Simulation summary

Calculations on Nb3VMn8 (P1) with r2SCAN yield a total magnetic moment of 0.00 μB per formula unit. With r²SCAN+U, we obtain for thorium uranium fluoride (ThUF9) (No. 89) (remark: the magnetic order is undecided) a total magnetic moment of 1.00 μB per formula unit. Calculations on BeAsP (No. 4) with HSE06 yield a total magnetic moment of 0.00 μB per formula unit. With r2SCAN, we obtain for spinel TiS2 a total magnetic moment of 0.00 μB per formula unit. Calculations on K3BiO4 (Pmn21) with r²SCAN+rVV10 yield a total magnetic moment of 0.00 μB per formula unit. With r2SCAN, we obtain for strontium silver copper fluoride (Sr7Ag24CuF48) (No. 6) (remark: the magnetic order is undecided) a total magnetic moment of 2.81 μB per formula unit. With r2SCAN, we obtain for calcium zinc sulfide (CaZnS2) (No. 156) a total magnetic moment of 0.00 μB per formula unit. With r²SCAN+U+rVV10, we obtain for chromium vanadium iodide (CrVI4) (No. 2) a total magnetic moment of 0.00 μB per formula unit. With r²SCAN+rVV10, we obtain for Mn2SBr2 (R3m) a total magnetic moment of 0.00 μB per formula unit. With r2SCAN, we obtain for SrCaTi2O6 (Cmcm) a total magnetic moment of 0.00 μB per formula unit. Calculations on uranium hafnium niobium carbide (UHfNb2C4) (No. 160) with r2SCAN (remark: the magnetic order is undecided) yield a total magnetic moment of 1.43 μB per formula unit. With HSE06, we obtain for nickel indium tin oxide (NiIn2SnO6) (No. 146) (remark: other calculations of this phase find no net moment) a total magnetic moment of 2.0 μB per formula unit. With r²SCAN+rVV10, we obtain for Cs3(OH)3·2H2O (No. 6) a total magnetic moment of 0.00 μB per formula unit. Calculations on FeCoPtNi intermetallic (No. 10) with vdW-DF-C09 (remark: another spin order may be lower) yield a total magnetic moment of 5.40 μB per formula unit. Calculations on Mn3Ir4Ga intermetallic (No. 47) with r2SCAN (remark: other calculations of this phase find no net moment) yield a total magnetic moment of 10.45 μB per formula unit. Calculations on BaCu2GeSe2S2 (No. 152) with r2SCAN yield a total magnetic moment of 0.00 μB per formula unit. With HSE06, we obtain for α-Mn2SiO4 a total magnetic moment of 0.00 μB per formula unit. With r²SCAN+rVV10, we obtain for GaBrF (P21/c) a total magnetic moment of 0.00 μB per formula unit. Calculations on plutonium osmium germanide (PuOs2Ge2) (No. 139) with LDA (remark: another spin order may be lower) yield a total magnetic moment of 5.02 μB per formula unit. Calculations on Na2Li5Ca4Bi5 intermetallic (No. 82) with r2SCAN yield a total magnetic moment of 0.00 μB per formula unit. Calculations on MnCuCdAl (P4mm) with PBEsol (remark: another spin order may be lower) yield a total magnetic moment of 2.62 μB per formula unit. With LDA, we obtain for copper silver bismuth oxide (CuAgBiO4) (No. 2) a total magnetic moment of 0.00 μB per formula unit. Calculations on TlP (F-43m) with r2SCAN yield a total magnetic moment of 0.00 μB per formula unit. With r2SCAN, we obtain for ilmenite-type CoTiO3 a total magnetic moment of 0.00 μB per formula unit.